Simulation summary

With LAK, we obtain for nickel monosilicide (C2/c, no. 15) (remark: doubtful: it includes the strain energy of another functional's geometry) a relative energy vs. Pmmn ordering of 126.7 meV per atom.